Computed values

Within r2SCAN+rVV10, Sr₂Zn₂Bi₃ (#63) is found to have a mean net atomic charge of Sr from Bader analysis of 1.37 e, a mean net atomic charge of Zn from Bader analysis of 0.01 e and a mean net atomic charge of Bi from Bader analysis of -0.92 e. InAl₂S₃ (#12) was studied in rVV10 (remark: without LO-TO splitting), where its top zone-centre optical mode equals 460 1/cm. Within r2SCAN, NpNbO₄ (#15) is found to have a distance to the convex hull of 0.0 meV atom⁻¹, an atomisation energy per atom of 6.97 eV/atom, a mass per unit volume of 8.19 g/cm3 and a formation energy E_f calculated with spin–orbit coupling (SOC) of -3.241 eV/atom. Within r2SCAN, the (131) surface of ZrGe2 (Cmcm) is found to have a work function Φ of 4.31 eV.